According to DFT (r2SCAN), alpha-quartz BeF2 [P3_121] has an electron effective mass in the ab plane of 0.66 m_e and an electron mass parallel to the c-axis of 0.65 m_e.
At the hybrid DFT (HSE06) level, LaScMoO6 [P312] shows a computed E_g^dir of 3.96 eV and a computed electronic band gap E_g with SOC included of 3.96 eV.